Computed values

compound	space group	functional	result
CaNi5As2	Immm, orthorhombic	DFT-r2SCAN	resistivity–mean free path product along the worst axis 17.9 ×10⁻¹⁶ Ω m²; spin polarisation of the current 27 %
KZnPd2F8	P-1, triclinic	DFT-HSE06	largest sphere-integrated Pd moment magnitude 0.32 μB